Calculated properties

DFT-r2SCAN run on orthorhombic TaMoB₂ [Amm2, #38] finished: total spin moment per formula unit = 0.00 μB
DFT-r2SCAN run on cubic InZrF₆ [Fm3̄m, #225] finished: total spin moment per formula unit = 0.00 μB
MS0 run on tetragonal CoPtAg₂Al₄ [P4mm, #99] (remark: another spin order may be lower) finished: total spin moment per formula unit = 0.91 μB
r²SCAN+rVV10 run on Cs2AgNbTe4 [Fddd] finished: total spin moment per formula unit = 0.00 μB
DFT-r2SCAN run on trigonal Mg₃Mn₂HgS₆ [P3m1, #156] (remark: not the ground state) finished: total spin moment per formula unit = 10.00 μB
r²SCAN+U run on orthorhombic Li₂NiTiO₄ [Imma, #74] finished: total spin moment per formula unit = 0.00 μB
r²SCAN+rVV10 run on monoclinic CF₄ [C2/c, #15] finished: total spin moment per formula unit = 0.00 μB
DFT-r2SCAN run on orthorhombic Y₆Fe₂Ge [Immm, #71] finished: total spin moment per formula unit = 0.00 μB
DFT-PBEsol run on hexagonal Zr₅BSb₃ [P6₃/mcm, #193] finished: total spin moment per formula unit = 0.00 μB
DFT-r2SCAN run on tetragonal MnIr₄ [I4/m, #87] (remark: not the ground state) finished: total spin moment per formula unit = 3.40 μB
DFT (LDA) run on Mn3NbZn8 [P3m1] (remark: doubtful: the result may owe much to the strain of another method's geometry; another spin order may be lower) finished: total spin moment per formula unit = 8.04 μB
DFT-HSE06 run on orthorhombic Mn₂Fe₂PtNi [Amm2, #38] (remark: another spin order may be lower) finished: total spin moment per formula unit = 14.71 μB
r²SCAN+rVV10 run on trigonal NaTlTeO₃ [P3₁, #144] finished: total spin moment per formula unit = 0.00 μB
DFT-r2SCAN run on CsSbSe2 [Cc] finished: total spin moment per formula unit = 0.00 μB
r²SCAN+rVV10 run on hexagonal ZnGa(CN₂)N [P6₃mc, #186] finished: total spin moment per formula unit = 0.00 μB
LDA (VWN) run on trigonal TiVSn₂S₈ [P3̄m1, #164] (remark: another spin order may be lower) finished: total spin moment per formula unit = 1.02 μB